Calculated properties

1. Sr3RhC3P2N [Pm]: r²SCAN unit cell volume (20 atoms) 432.8 Å³, volume per atom 21.64 Å³
2. monoclinic Ag4CuNiSn2 [Pm]: PBEsol unit cell volume 132.0 Å³, number of atoms in the cell 8, volume per atom 16.50 Å³
3. orthorhombic SiSn [Fmmm]: PET-MAD-S 1.6 (machine-learned potential) unit cell volume (16 atoms) 457.1 Å³
4. triclinic BBeLiO3 [P-1]: r²SCAN unit cell volume 101.0 Å³, number of formula units Z 2, volume per atom 8.420 Å³
5. monoclinic C11H11N3 [C2]: r2SCAN+rVV10 unit cell volume 903.0 Å³, number of formula units Z 4
6. Sr3HfO5 [P-1]: r²SCAN unit cell volume 856.4 Å³, number of formula units Z 6, volume per atom 15.86 Å³
7. L12 Ir3Ta [Pm-3m]: vdW-DF-C09 unit cell volume 58.95 Å³, number of atoms in the cell 4, volume per atom 14.74 Å³
8. rock-salt lanthanum monoxide: PBE unit cell volume (8 atoms) 137.3 Å³
9. trigonal CuGa2Hf2Ni3 [P3m1]: r²SCAN unit cell volume (8 atoms) 114.1 Å³
10. tetragonal sodium zinc orthosilicate [I-4]: HSE06 unit cell volume 199.7 Å³, number of atoms in the cell 16
11. orthorhombic In2LaN4Sc [Cmmm]: LDA unit cell volume 212.2 Å³, number of atoms in the cell 16
12. tetragonal AgAlCd2S4 [I-42m]: CAM-B3LYP unit cell volume (Z = 2) 377.6 Å³